Zr4TiN5 (space group C2/m) by PBEsol+DMFT -> Sommerfeld coefficient γ 8.81 mJ/(mol K²)
Heusler TaRu2Al (space group Fm-3m) by r²SCAN -> lowest ω_opt(Γ) (< 0 if imaginary) 179.2 cm⁻¹, average linear thermal expansion coefficient at 300 K 5.611 ppm/K, Grüneisen parameter at 300 K 1.703, constant-pressure heat capacity (Cp) at 300 K 91.32 J/(mol K), entropy at 298.15 K 105.88 J/(mol K)
Co4Si3Ge5 (space group P-43m) by PBEsol+DMFT -> Sommerfeld coefficient γ 9.52 mJ/(mol K²)
NbRuPdCu (space group Pmmm), on the lattice of NbRuNiCu by PBEsol+DMFT -> Sommerfeld coefficient γ 2.420 mJ/(mol K²)
Tl2MnU2Se6 (space group C2/m) by r2SCAN+rVV10 -> energy above the convex hull 43 meV per atom, E_coh 4.42 eV atom⁻¹, total density of states (TDOS) at E_F 0.21 per eV per atom, band-structure Sommerfeld coefficient γ_band 5.4 mJ/(mol K²), crystal density 7.14 g/cc, heat of formation with spin-orbit effects included -1.087 eV atom⁻¹
FePtSi (space group P6₃/mmc), on the lattice of FeNiSi by PBEsol+DMFT -> Sommerfeld coefficient γ 11.463 mJ/(mol K²)
RuIr₈ (space group I4/mmm) by PBEsol+DMFT -> Sommerfeld coefficient γ 18.801 mJ/(mol K²)
CeAuGe (space group P63mc) by r²SCAN -> energy above the convex hull 0.0 meV per atom, E_coh 4.67 eV atom⁻¹, total density of states (TDOS) at E_F 0.08 per eV per atom, band-structure Sommerfeld coefficient γ_band 0.60 mJ/(mol K²), crystal density 9.77 g/cc, heat of formation with spin-orbit effects included -0.923 eV atom⁻¹
TlGeS₂ (space group Pnma) by r2SCAN+rVV10 -> S_vib(50 K) 36.0 J/(mol K), S_vib(100 K) 73.2 J/(mol K), S_vib(200 K) 125.6 J/(mol K), S_vib(298 K) 161.2 J/(mol K), S_vib(600 K) 228.0 J/(mol K), S_vib(1000 K) 278.4 J/(mol K)
Cu2ZnVS4 (space group I-4), on the lattice of Cu2ZnSnS4 by PBEsol+DMFT -> Sommerfeld coefficient γ 37.528 mJ/(mol K²)
Nb₄InB₂S (space group P-6m2) by r²SCAN -> energy above the convex hull 0.0 meV per atom, E_coh 6.19 eV atom⁻¹, total density of states (TDOS) at E_F 0.31 per eV per atom, band-structure Sommerfeld coefficient γ_band 5.92 mJ/(mol K²), crystal density 7.29 g/cc
Ca₂Pd₆As₂P₃ (space group I4/mmm) by r²SCAN -> energy above the convex hull 50 meV per atom, E_coh 4.18 eV atom⁻¹, total density of states (TDOS) at E_F 0.40 per eV per atom, band-structure Sommerfeld coefficient γ_band 12.3 mJ/(mol K²), crystal density 7.17 g/cc
ordered Ge₀.₂₅Si₀.₇₅ (space group P-3m1) by GGA-PBEsol -> entropy at 298.15 K 22.82 J/(mol K)
Nb₂C (diniobium carbide) (space group P-3m1) by r²SCAN -> gravimetric heat capacity (T = 300 K) 0.305 J/(g K), electronic part of the specific heat 0.6 J/(mol K)
paramontroseite VO2 (space group Pnma) by r2SCAN+U -> S_vib(50 K) 1.5 J/(mol K), S_vib(100 K) 8.1 J/(mol K), S_vib(200 K) 27.3 J/(mol K), S_vib(298 K) 46.2 J/(mol K), S_vib(600 K) 89.7 J/(mol K), S_vib(1000 K) 125.7 J/(mol K) [expt.: VO2 (alpha, monoclinic, P21/c): standard entropy = 51.5 J/(mol K) (298 K)]
Ni₄AlSi₂ (space group P2₁/m) by r²SCAN -> energy above the convex hull 51 meV per atom, E_coh 5.01 eV atom⁻¹, total density of states (TDOS) at E_F 0.40 per eV per atom, band-structure Sommerfeld coefficient γ_band 6.58 mJ/(mol K²), crystal density 6.56 g/cc
a-SnO₂-ZnO-WO₃ (molar ratio 45:40:15) by r2SCAN+rVV10 (remark: a learned potential made the glass) -> vibrational entropy at 300 K 2.56 k_B per atom, phonon zero-point energy 66.8 meV per atom
Y₃SnB (space group Pm-3m) by r²SCAN -> energy above the convex hull 53 meV per atom, E_coh 4.96 eV atom⁻¹, total density of states (TDOS) at E_F 0.26 per eV per atom, band-structure Sommerfeld coefficient γ_band 3.05 mJ/(mol K²), crystal density 5.20 g/cc, heat of formation with spin-orbit effects included -0.599 eV atom⁻¹
Ti₃NbCo₄ (space group R-3m) by PBEsol+DMFT -> Sommerfeld coefficient γ 29.520 mJ/(mol K²)
MgCoP4O12 (space group C2/c) by r2SCAN+U -> S_vib(50 K) 14 J/(mol K), S_vib(100 K) 61 J/(mol K), S_vib(200 K) 171 J/(mol K), S_vib(298 K) 270 J/(mol K), S_vib(600 K) 504 J/(mol K), S_vib(1000 K) 709 J/(mol K)
W₂Mo₂CrC₅ (space group Pm), Amm2 order with 0% unlike pairs by PBEsol+DMFT -> Sommerfeld coefficient γ 5.08 mJ/(mol K²)
Sc₂NiCu (space group Fm-3m) by r²SCAN -> energy above the convex hull 5 meV per atom, E_coh 4.51 eV atom⁻¹, total density of states (TDOS) at E_F 0.69 per eV per atom, band-structure Sommerfeld coefficient γ_band 6.48 mJ/(mol K²), crystal density 5.42 g/cc
a-Al₀.₅₃B₀.₄₇O₁.₁₉N₀.₂₁ by r2SCAN+rVV10 (remark: a learned potential made the glass) -> vibrational entropy at 300 K 1.47 k_B per atom, phonon zero-point energy 111 meV per atom
Sr2IrGa (space group R3m) by r2SCAN+rVV10 -> energy above the convex hull 0.0 meV per atom, E_coh 4.10 eV atom⁻¹, total density of states (TDOS) at E_F 0.60 per eV per atom, band-structure Sommerfeld coefficient γ_band 5.68 mJ/(mol K²), crystal density 5.60 g/cc, heat of formation with spin-orbit effects included -0.454 eV atom⁻¹
SmTiGe (space group P4/nmm) by r²SCAN -> energy above the convex hull 8 meV per atom, total density of states (TDOS) at E_F 0.61 per eV per atom, band-structure Sommerfeld coefficient γ_band 4.29 mJ/(mol K²), crystal density 6.81 g/cc, μ_net without 4f moments 1.46 μB per formula unit
Cs₃MnH₆ (space group Fm-3m) by r²SCAN -> energy above the convex hull 49 meV per atom, E_coh 2.12 eV atom⁻¹, total density of states (TDOS) at E_F 0.22 per eV per atom, band-structure Sommerfeld coefficient γ_band 5.2 mJ/(mol K²), crystal density 3.81 g/cc
Cs₂MoSe₄ (space group Pnma) by r2SCAN+rVV10 -> C_v(50 K) 100.1 J/(mol K), C_v(100 K) 134.4 J/(mol K), C_v(200 K) 158.9 J/(mol K), C_v(298 K) 166.6 J/(mol K), C_v(600 K) 172.2 J/(mol K), C_v(1000 K) 173.6 J/(mol K)
Sr₃Rh₂Bi₄ (space group C2/m) by r2SCAN+rVV10 -> energy above the convex hull 42 meV per atom, E_coh 3.76 eV atom⁻¹, total density of states (TDOS) at E_F 0.42 per eV per atom, band-structure Sommerfeld coefficient γ_band 9.00 mJ/(mol K²), crystal density 8.38 g/cc, heat of formation with spin-orbit effects included -0.664 eV atom⁻¹
Ta₂Mo (space group P4/nmm) by PBEsol+DMFT -> Sommerfeld coefficient γ 6.522 mJ/(mol K²)
HgBeTe₂ (space group I-42d) by r2SCAN, harmonic -> band-edge frequency ratio f_upper/f_lower of the first phononic bandgap calculated with r2SCAN (1 if no gap exists) 2.54, phonon zero-point energy computed with the r2SCAN functional 32.2 meV per atom, DFT (r2SCAN) vibrational entropy at T = 298 K 159.2 J/(mol K)
CuZn3 (space group Pmm2) by r²SCAN -> energy above the convex hull 15 meV per atom, E_coh 2.15 eV atom⁻¹, total density of states (TDOS) at E_F 0.21 per eV per atom, band-structure Sommerfeld coefficient γ_band 1.96 mJ/(mol K²), crystal density 8.19 g/cc
ordered Al₀.₄Ga₀.₆N (space group Imm2) by GGA-PBEsol -> lowest ω_opt(Γ) (< 0 if imaginary) 127.4 cm⁻¹, average linear thermal expansion coefficient at 300 K 3.394 ppm/K, Grüneisen parameter at 300 K 0.780, constant-pressure heat capacity (Cp) at 300 K 33.64 J/(mol K), entropy at 298.15 K 28.50 J/(mol K)